C2SiTi [#115], -1% uniaxial strain along [110]; PET-MAD-S 1.6 (machine-learned potential); energy relative to the unstrained cell: 0.431 meV/atom; uniaxial stress, positive in tension: -1.241 GPa